First-principles data

We ran hybrid DFT (HSE06) on a substitutionally disordered alloy of Sc0.75Y0.25VO4 [I41/amd] and found that its energy gap Eg from the VBM to the CB valley at k ≈ (0, 0, 0.19) is 4.38 eV.